{"compound": "alpha-FeSi₂", "method": "r²SCAN", "magnetic moment [μB/atom]": 0.05}
{"compound": "monoclinic Li₂CuHgF₆", "space_group": "No. 14", "method": "r2SCAN+U", "magnetic moment [μB/atom]": 0.00}
{"compound": "Sr2LaCoO5", "space_group": "Pna21", "method": "r2SCAN+U", "magnetic moment [μB/atom]": 0.00}
{"compound": "trigonal CoPt₂Ni₃ (10-10)", "space_group": "No. 164", "system": "9.1 Å film", "method": "r2SCAN+rVV10", "magnetic moment [μB/atom]": 0.87}
{"compound": "CeNi5Si2", "space_group": "Immm", "method": "r²SCAN", "magnetic moment [μB/atom]": 0.00}
{"compound": "cubic SmBi₃O₆", "space_group": "No. 205", "method": "r²SCAN", "remark": "4f moments left out", "magnetic moment [μB/atom]": 0.00}
{"compound": "orthorhombic CaHfSe₃", "space_group": "No. 62", "method": "r2SCANh", "magnetic moment [μB/atom]": 0.00}
{"compound": "BiRu2O6", "space_group": "P-31m", "method": "r²SCAN", "magnetic moment [μB/atom]": 0.00}
{"compound": "hexagonal CrC₂", "space_group": "No. 191", "system": "on the lattice of CrB2", "method": "r2SCAN+SOC", "magnetic moment [μB/atom]": 0.85}
{"compound": "tetragonal FeCo₈", "space_group": "No. 139", "system": "+2% uniaxial strain along [110], other dimensions held", "method": "r²SCAN", "magnetic moment [μB/atom]": 1.92}
{"compound": "orthorhombic Y₁₁Fe₄In₉", "space_group": "No. 65", "method": "r²SCAN", "magnetic moment [μB/atom]": 0.00}
{"compound": "monoclinic Ti₂FeCoSi", "space_group": "No. 8", "method": "r²SCAN", "remark": "the magnetic order is undecided", "magnetic moment [μB/atom]": 0.41}
{"compound": "monoclinic Gd₃NTe₃", "space_group": "No. 14", "method": "r2SCAN+rVV10", "magnetic moment [μB/atom]": 0.00}
{"compound": "cubic Cu₆IO₈Br", "space_group": "No. 225", "method": "r²SCAN", "magnetic moment [μB/atom]": 0.00}
{"compound": "monoclinic CuPdBr₆", "space_group": "No. 12", "method": "r2SCAN+rVV10", "magnetic moment [μB/atom]": 0.00}
{"compound": "Ca5Bi2Se2", "space_group": "C2/m", "method": "r2SCAN+rVV10", "magnetic moment [μB/atom]": 0.00}